Calculated properties

r2SCAN run on BiRhTiO6 in #149 finished: mean on-site force constant Φ_ii of Bi = 224 N/m, mean on-site force constant Φ_ii of Rh = 512 N/m, mean on-site force constant Φ_ii of Ti = 195 N/m, mean on-site force constant Φ_ii of O = 180 N/m
r2SCAN run on La2O2Se in P-3m1 finished: mean on-site force constant Φ_ii of La = 176 N/m, mean on-site force constant Φ_ii of O = 113 N/m, mean on-site force constant Φ_ii of Se = 91 N/m
r2SCAN+U run on Bi2NiO6 in Pnnm finished: mean on-site force constant Φ_ii of Bi = 381 N/m, mean on-site force constant Φ_ii of Ni = 226 N/m, mean on-site force constant Φ_ii of O = 173 N/m
r2SCAN+rVV10 run on brannerite-type magnesium metavanadate finished: mean on-site force constant Φ_ii of Mg = 149 N/m, mean on-site force constant Φ_ii of V = 754 N/m, mean on-site force constant Φ_ii of O = 270 N/m
r2SCAN+rVV10 run on (NH4)2C2O4·H2O in #18 finished: mean on-site force constant Φ_ii of C = 856 N/m, mean on-site force constant Φ_ii of H = 247 N/m, mean on-site force constant Φ_ii of O = 434 N/m, mean on-site force constant Φ_ii of N = 988 N/m
r2SCAN run on monoclinic yttrium oxytungstate finished: mean on-site force constant Φ_ii of Y = 226 N/m, mean on-site force constant Φ_ii of W = 683 N/m, mean on-site force constant Φ_ii of O = 225 N/m
r2SCAN+rVV10 run on Ba2Bi2O2Se3 in C2/m finished: mean on-site force constant Φ_ii of Ba = 91 N/m, mean on-site force constant Φ_ii of Bi = 149 N/m, mean on-site force constant Φ_ii of O = 134 N/m, mean on-site force constant Φ_ii of Se = 64 N/m
r2SCAN run on A15 Mo3Ge in #223 finished: mean on-site force constant Φ_ii of Mo = 236 N/m, mean on-site force constant Φ_ii of Ge = 173 N/m
r2SCAN+rVV10 run on HfSnO3 in R-3 finished: mean on-site force constant Φ_ii of Hf = 381 N/m, mean on-site force constant Φ_ii of Sn = 162 N/m, mean on-site force constant Φ_ii of O = 190 N/m
r2SCAN run on CaZn7O8 in #156 finished: mean on-site force constant Φ_ii of Ca = 197 N/m, mean on-site force constant Φ_ii of Zn = 170 N/m, mean on-site force constant Φ_ii of O = 193 N/m
r2SCAN+rVV10 run on YSc2In3Se6 in #12 finished: mean on-site force constant Φ_ii of Y = 124 N/m, mean on-site force constant Φ_ii of Sc = 104 N/m, mean on-site force constant Φ_ii of In = 21 N/m, mean on-site force constant Φ_ii of Se = 82 N/m
r2SCAN run on LiMgAlH6 in #150 finished: mean on-site force constant Φ_ii of Li = 48 N/m, mean on-site force constant Φ_ii of Mg = 104 N/m, mean on-site force constant Φ_ii of Al = 244 N/m, mean on-site force constant Φ_ii of H = 78 N/m